Calculated properties

Compound & Symmetry & Method & Formation energy per atom [eV/atom] \\
\hline
tetragonal Sr2FeHfO6 & I-4c2 & PBE+U & -2.9 \\
hexagonal ZrTi5Al3 & P-6m2 & r2SCAN meta-GGA & -0.3 \\